DFT results

Within r²SCAN, D8₈ Mn5Si3 is found to have a cohesive energy E_coh of 4.15 eV atom⁻¹.